First-principles data

With r2SCAN+U, we obtain for BaV₁₀O₁₇ (C2/c, monoclinic) (remark: the magnetic order is undecided) a net magnetic moment per formula unit of 10.00 μB.
With r2SCAN meta-GGA, we obtain for LuIn(BO₃)₂ (R-3, rhombohedral) a net magnetic moment per formula unit of 0.00 μB.
Calculations on TaTe₃ (Cmcm, orthorhombic) with r2SCAN+rVV10 yield a net magnetic moment per formula unit of 0.00 μB.
Calculations on Al(SCN)S (P-1, triclinic) with r2SCAN+rVV10 yield a net magnetic moment per formula unit of 0.00 μB.